Computed values

compound & symmetry & theory & result \\
\hline
ThV$_{4}$O$_{12}$ & #142 & r2SCAN meta-GGA & m* of holes parallel to the (001) plane 13 m_e \\
La13Gd3O24 & P1 & r2SCAN meta-GGA & hole mass 11° off [111] 4.6 m_e; effective hole mass along a direction tilted 14° from the c axis 12 m_e; hole mass 12° off [1$\bar{1}$0] 21 m_e \\
Cs2CdI3Cl & Immm & r2SCAN+rVV10 & hole effective mass along [010] 0.97 m_e; c-axis hole effective mass 7.1 m_e; hole effective mass along a 31 m_e \\
AlSbO$_{4}$ (aluminium antimonate) & #65 & r2SCAN meta-GGA & hole effective mass along a 1.1 m_e; hole effective mass along [010] 1.5 m_e; c-axis hole effective mass 1.8 m_e \\